Calculated properties

Task: estimate the GGA-PBEsol result for cubic yttrium phosphide [Fm-3m].
Answer: unit cell volume 176.0 Å³ and number of atoms in the cell 8

Q: What does SevenNet-0 (machine-learned potential) give for tetragonal Ba2CoNPd [P4/mmm]?
A: The unit cell volume (5 atoms) is 119.2 Å³.